Simulation summary

With DFT (r2SCAN), we obtain for ScFeGe (space group P6̄2m, No. 189) a volume of the unit cell (Z = 3) of 147.2 Å³ and a volume per atom of 16.35 Å³.
Calculations on GaAlP₂ (space group P4̄m2, No. 115) with GFN1-xTB (tight binding) yield a unit-cell volume of 87.69 Å³, a number of formula units Z of 1 and a volume per atom of 21.92 Å³.